Calculated properties

DFT (r2SCAN) run on IrMoNiZn (I-4m2) finished: phonon contribution to the basal-plane electrical resistivity at 300 K = 24.61 μΩ cm, phonon-induced electrical resistivity in the c direction at 300 K = 55.71 μΩ cm, electron-phonon mass enhancement parameter λ = 0.377, electron mean free path λ (300 K) = 4.204 nm
DFT (PBEsol) run on CuNb2 (I4/mcm) finished: phonon contribution to the basal-plane electrical resistivity at 300 K = 63.13 μΩ cm, phonon-induced electrical resistivity in the c direction at 300 K = 58.09 μΩ cm, electron-phonon mass enhancement parameter λ = 0.546, electron mean free path λ (300 K) = 2.502 nm